Computed values

compound  symmetry  system  functional  remark  result
InCl₂  Pnna, No. 52  -  r²SCAN+rVV10  -  mean electron mass 1.10 m_e
Sr₂ZnAsBi  P2₁/m, No. 11  -  M06-SX  -  theoretical band gap 0.67 eV
Ti₂ZrC₃ (110) surface  I4/mmm, No. 139  6.7 Å thick film  r²SCAN  -  density of states within about 0.2 eV of the Fermi level 0.185 states/eV per atom
Al₅CuSe₈  C2, No. 5  at T = 600 K  r²SCAN  -  frequency below which heat is carried (50%) 36 cm-1; frequency below which heat is carried (90%) 76 cm-1
Cu2CdSiSe2S2  C2  -  HSE  -  theoretical least direct gap 1.89 eV; density 4.84 g/cm³; energy above competing phases 7 meV/atom
PdNi₂Ca  R3̄m, No. 166  -  r²SCAN  -  plasma frequency 3.30 eV; rms Fermi velocity 3.20 ×10⁵ m/s; resistivity times mean free path 17.1 ×10⁻¹⁶ Ω m²; lowest plasma frequency 2.94 eV; highest plasma frequency 3.47 eV; resistivity times mean free path along best axis 15.4 ×10⁻¹⁶ Ω m²
DyCr2Si2  I4/mmm  -  r²SCAN  -  absorption of a small sphere in water (400 to 700 nm) 12 μm²/μm³; absorption of a small sphere in water (700 to 1350 nm) 5.1 μm²/μm³
PdSn2  Fm-3m  -  LDA  without LO-TO splitting  top optical phonon 145 cm-1